First-principles data

Formula; Space group; Case; Theory; Remark; Result
Ba6NiPd2Au; R3; -; DFT-r2SCAN; -; B0 20 GPa
MoInOF2; P4/mmm; -; SevenNet-l3i5 (machine-learned potential); -; B0 115 GPa
calcium rhodium tin antimonide (Ca2Rh4SnSb3); P-4m2; -; DFT-r2SCAN; -; "elastic tensor component C11 140 GPa; elastic tensor component C12 78.5 GPa; elastic tensor component C13 100 GPa; elastic tensor component C33 169 GPa; elastic tensor component C44 34.3 GPa; elastic tensor component C66 30.8 GPa"
Ni-Pt compound Ni5Pt2; C2/m; -; DFT-r2SCAN; -; "shear modulus μ 91 GPa; Young's modulus (Y) 240 GPa"
La6In2ON; Fm-3m; -; r2SCAN+rVV10; -; "imaginary part of the dielectric constant due to interband transitions at 3 eV 6.4; imaginary part of the dielectric constant due to interband transitions at 5 eV 7.1"
potassium neptunium molybdenum oxide (K3NpMo2O10); P-1; -; DFT-r2SCAN; -; "bulk-to-shear modulus ratio 1.99; longitudinal sound velocity 3.49 km/s; transverse elastic wave velocity vt 1.91 km/s; average sound velocity 2.13 km/s; θD 244 K; minimum lattice thermal conductivity 0.60 W/m-K"
indium aluminum tin fluoride (InAlSnF6); Cm; -; r2SCAN+rVV10 and r2SCAN; -; "piezoelectric stress coefficient e33 maximized over crystal orientation 0.48 C/m²; largest longitudinal piezoelectric modulus d 21.8 pC/N; hydrostatic charge coefficient dh (absolute value) 20.0 pC/N; max. longitudinal piezo voltage constant g 179 mV m/N; largest squared thickness coupling factor 7.7 %; peak electromechanical coupling k² of the shear thickness mode 4.2 %"
BiGeTe3; P-31m; oxygen substituting for tellurium; r2SCAN+rVV10 with HSE06 band edges; further charges may be stable; "(0/−2) transition level above the valence band 0.56 eV; (0/−2) transition level below the conduction band 0.19 eV"
C12H10AgN3O5; C2; -; r2SCAN+rVV10; -; crystal density 2.08 g/cm^3
niobium vanadium carbide (NbV2C2); R-3m; -; DFT-r2SCAN; -; "plasma energy ħω_p 4.8 eV; Fermi velocity vF (rms) 0.44 ×10⁶ m/s; electronic density of states N(EF) for both spin directions 0.50 per eV per atom; Eliashberg coupling constant λ 0.39; transport electron-phonon coupling constant 0.42; phonon energy at 50% of the integrated transport EPC strength λtr 32 meV"
Ta-Cr compound Ta3Cr; P4/mmm; -; DFT-r2SCAN; -; "shear modulus μ 59.5 GPa; Young's modulus (Y) 163 GPa; lateral contraction ratio ν 0.37; crystal density 15 g/cm^3; K 201 GPa; universal anisotropy 0.01"
barium iron lead oxide (Ba2FePbO6); Fm-3m; at 3 GPa; LAK; not the ground state; "mean density of states in a window of roughly ±0.2 eV centred on EF 0.114 states/eV per atom; electron spin polarization in an energy window around EF 98.08 %; largest atomic spin magnetic moment 3.514 μ_B"
Sc-Co-Ni-Pd compound Sc6Co4NiPd; I4/mmm; -; DFT-PBEsol; -; ΔHf -0.5 eV per atom
NaAu2; Fd-3m; (111) surface, ending in half a plane of Au over Na; DFT-r2SCAN; -; out-of-plane displacement of outer gold atoms (positive away from the slab centre) 0.00 Å
Bi3AsSe2; C2/c; -; r2SCAN+rVV10; -; "hyperbolic window width 0.00 eV; mean ε2 over 800–2500 nm (interband only, no Drude term) 36"
Hg(OH)F; P2_12_12_1; -; r2SCAN + SOC; -; σ/τ (undoped, 900 K) 0.00039 ×10¹⁸ per Ω m s
mercury chromium plutonium oxide (HgCrPuO6); P2_1/c; -; r2SCAN shifted to the HSE06 gap; -; "calculated absorption threshold measured from the band-gap energy 0.00 eV; threshold energy for direct absorption of 10 per micrometer 2.78 eV; direct optical absorption coefficient α at λ = 589 nm 0.00 per μm; ideal solar cell efficiency η (thickness L = 0.5 μm, direct absorption) 10.1 %"
Dy2CuGe4O12; P-1; -; DFT-r2SCAN; -; B0 103 GPa
cesium gold lithium arsenide (Cs4AuLiAs2); C2/m; -; DFT-r2SCAN; -; "min. optical phonon freq. at Γ (imag. as negative) 36.34 cm-1; orientationally averaged electronic relative permittivity εr,∞ 6.066; static refractive index n(0) averaged over directions 2.463"
scandium copper silicide (Sc2Cu2Si3); Cmcm; -; DFT-r2SCAN; -; "elastic tensor component C44 87.8 GPa; elastic tensor component C55 100 GPa; elastic tensor component C66 75.9 GPa"
PO; P-1; -; HSE06+D3; -; "K_HSE06 33 GPa; shear modulus calculated with the HSE06 hybrid functional 16 GPa; Young's modulus calculated with HSE06 42 GPa"
rubidium manganese bromide (Rb2MnBr6); Fm-3m; -; r2SCAN + SOC; -; "Mn orbital moment for magnetization along [1 1 −1] 0.044 μ_B; Mn orbital moment for magnetization along [1 −1 0] 0.043 μ_B"
Ti-Au-Sn compound Ti3Au4Sn4; I-42m; -; DFT-r2SCAN; -; "shear modulus μ 36.2 GPa; Young's modulus (Y) 97.6 GPa; lateral contraction ratio ν 0.35; crystal density 9.42 g/cm^3; K 106 GPa; universal anisotropy 0.84"
beryllium selenide (BeSe); P4/nmm; -; r2SCAN+rVV10; -; ΔHf -0.8 eV per atom